DFT results

| Crystal | Symmetry | Method | Result |
|---|---|---|---|
| CsKPt | Pnma | r2SCAN meta-GGA | unit cell volume 428.5 Å³; number of atoms in the cell 12 |
| scandium oxide fluoride (ScOF) | P2₁/m | r2SCAN meta-GGA | unit cell volume 68.70 Å³; number of formula units Z 2 |
| AlBiO₄ | P3₁21 | GGA-PBE | unit cell volume (18 atoms) 300.0 Å³ |
| Ni₂CuAl | P-3m1 | r2SCAN meta-GGA | cell volume 270.5 Å³; number of formula units Z 6; volume per atom 11.27 Å³ |
| Sr₂Bi₂O₅ | Pnma | optB88-vdW | volume of the unit cell 686.2 Å³; number of formula units Z 4 |
| Co6PdPtNi | Cm | PET-OMat-S (machine-learned potential) | cell volume 215.6 Å³; number of atoms in the cell 18; volume per atom 11.98 Å³ |
| Sc₂AlGa₃ | R-3m | GGA-PBEsol | conventional cell volume (hexagonal axes) 306.6 Å³; number of formula units Z 3 |
| cubic perovskite potassium vanadium trifluoride | - | r²SCAN+U | cell volume 70.80 Å³; number of atoms in the cell 5 |
| Ta₂NbSi₆ | C222 | GGA-PBEsol | unit cell volume 258.7 Å³; number of formula units Z 2 |
| Ti₃CrAl₂C₂ | P3m1 | BEEF-vdW | volume of the conventional unit cell (Z = 1) 105.2 Å³ |
| Sc5Pd4Al | P4/mmm | r2SCAN meta-GGA | volume of the conventional unit cell (Z = 1) 182.2 Å³ |
| LaY₂Pt | Cmcm | r2SCAN meta-GGA | cell volume 472.6 Å³; number of atoms in the cell 16 |